Simulation summary

SnAl4Cu15 (space group P4/mmm); r2SCAN meta-GGA; plasma frequency 7.52 eV; √⟨v_F²⟩ 9.99 ×10⁵ m/s; bulk resistivity × electron mean free path 9.01 ×10⁻¹⁶ Ω m²; minimum plasma frequency 6.75 eV; highest plasma frequency ωp in any direction 7.87 eV; ρλ product along the best axis 8.38 ×10⁻¹⁶ Ω m²
ZrInSe2 (space group P-3m1); r2SCAN+rVV10; plasma frequency 3.87 eV; √⟨v_F²⟩ 6.18 ×10⁵ m/s; bulk resistivity × electron mean free path 21.2 ×10⁻¹⁶ Ω m²; minimum plasma frequency 2.82 eV; highest plasma frequency ωp in any direction 4.30 eV; ρλ product along the best axis 17.3 ×10⁻¹⁶ Ω m²